Pt3TeS2Se3 [Cm, monoclinic], neutral point defect V_S (site 2 of 2), 27 atoms per supercell / rVV10 / density of states within about 0.4 eV of the Fermi level: 0.331 states/eV per atom
Pd9CdIn2 [P-3m1] / PBEsol / density of states within about 0.4 eV of the Fermi level: 0.838 states/eV per atom / shear modulus (Hill average): 40.50 GPa / Young's modulus (Hill average): 112.6 GPa / highest zone-centre vibration of the computed cell: 205.7 cm⁻¹ / energy of mixing from Pd3In and Pd3Cd in the Pm-3m structure: 1.800 meV/atom / Poisson's ratio (Hill average): 0.390
PbTi2LiO6 [C2/c, monoclinic] / WC / density of states within about 0.4 eV of the Fermi level: 0.189 states/eV per atom
MoW5V6 [C2/m, monoclinic] / PBEsol / density of states within about 0.4 eV of the Fermi level: 0.868 states/eV per atom